Computed values

Q: What does r2SCAN+U give for Ti2MnBa3O9 (P-3m1)?
A: The ⟨V_Bader⟩(Ba) is 19.8 Å3, the ⟨V_Bader⟩(Mn) is 6.9 Å3, the ⟨V_Bader⟩(Ti) is 7.0 Å3 and the ⟨V_Bader⟩(O) is 11.9 Å3.

Q: What does r2SCAN meta-GGA give for Co5SiB2 (I4/mcm)?
A: The formation energy from the elements is -0.2 eV/atom.

Q: What does r2SCAN meta-GGA give for the (20-23) β′-Mg9Si5 surface?
A: The specific surface energy is 0.9 J m-2.

Task: estimate the r2SCAN meta-GGA result for Sr2PdAl6 (P-3m1).
Answer: Pd–Al nearest-neighbor distance 2.69 angstrom and Sr–Al nearest-neighbor distance 3.23 angstrom

Task: estimate the r2SCAN+rVV10 result for Mn3PSe8 (R-3m) (remark: Some of its fitted couplings may be false, so none of these values can be relied on).
Answer: Néel temperature T_N 241 K, T_MF 390 K, θ_CW 346 K, total magnon bandwidth W_mag 127 meV, maximum spin-wave velocity 7.4 km s⁻¹ and smallest spin wave velocity 3.8 km s⁻¹

Q: What does r2SCAN meta-GGA give for Zr6PdIn2 (P-62m)?
A: The total magnetic moment per atom is 0.0 μ_B/atom.

Q: What does r2SCAN meta-GGA give for Al2Au7Mg (I4/mmm)?
A: The CIE 1976 lightness is 92, the redness (a*) is -1, the b* coordinate in CIELAB colour space is 5 and the C* (CIELAB color) is 5.

Q: What does r2SCAN meta-GGA give for Zn2Pd9Ta (P4/mmm)?
A: The Pd–Zn nearest-neighbor distance is 2.69 angstrom, the nearest-neighbour spacing d(Pd–Pd) is 2.74 angstrom and the Ta–Pd nearest-neighbor distance is 2.74 angstrom.

Task: estimate the N12 result for PtAgAs (F-43m).
Answer: lowest zone-center optical phonon frequency (negative if imaginary) 118.5 cm^-1

Task: estimate the r2SCAN meta-GGA result for Sn3Zn2O8 (P6_3mc) (calculated at 600 K).
Answer: wavenumber below which vibrational modes carry 50% of the heat current 60 cm^-1 and wavenumber below which vibrational modes carry 90% of the heat current 181 cm^-1

Q: What does r2SCAN+rVV10 give for In5ZnTe8 (C2) (remark: metallic, and in good metals electrons carry most of the heat)?
A: The bulk-to-shear modulus ratio is 2.75, the longitudinal acoustic velocity is 2.42 km s⁻¹, the transverse sound velocity is 1.20 km s⁻¹, the average speed of sound is 1.34 km s⁻¹, the Debye temperature is 122 K and the κ_L,min is 0.25 W/m-K.

Q: What does PBEsol+SOC give for wolframite-type NiMoO4 (P2/c) (spins parallel)?
A: The total magnetic moment per atom is 0.3 μ_B/atom.

Q: What does r2SCAN meta-GGA give for the (101) ordered Hf0.2Zr0.8C surface (I4/mmm) (outermost layer a half-occupied layer of C, subsurface Zr, C, Zr, C and Hf)?
A: The specific surface energy is 3.6 J m-2.

Task: estimate the r2SCAN+rVV10 result for lithium guanidinate (P2_1/c).
Answer: percent expansion of the a axis for 1% volume expansion 0.44, percentage b-axis strain at 1% volumetric strain 0.37 and relative change in cell parameter c (%) for a relative volume change of 1% 0.20

Q: What does HSE06 hybrid DFT give for the complex formed by substitutional arsenic on the tellurium site and substitutional arsenic on the tellurium site in zinc-blende cadmium telluride (remark: a lower state of As_Te–As_Te(+1) may be missing)?
A: The (2+/1+) charge transition level above the VBM is 0.19 eV and the (2+/1+) charge transition level below the CBM is 1.32 eV.

Q: What does PBEsol+D3(BJ) give for InSnCu2Au2 (I4mm) (remark: doubtful: it includes the strain energy of another functional's geometry)?
A: The formation energy from the elements is -0.1 eV/atom.